Calculated properties

When Sr4ZnIr3O12 (P-1) is calculated with DFT-r2SCAN, the energy above hull is 25 meV/atom, the cohesive energy is 5.11 eV/atom, the states at Fermi level is 0.15 per eV per atom, the unenhanced Sommerfeld coefficient is 7.0 mJ/(mol K²), the density is 7.99 g/cm³ and the formation energy with spin-orbit coupling is -1.920 eV/atom.
When monoclinic Na2CeCu2Te4 (C2/m) is calculated with r²SCAN+rVV10, the energy above hull is 36 meV/atom, the cohesive energy is 3.65 eV/atom, the states at Fermi level is 0.47 per eV per atom, the unenhanced Sommerfeld coefficient is 9.90 mJ/(mol K²), the density is 5.57 g/cm³ and the formation energy with spin-orbit coupling is -0.880 eV/atom.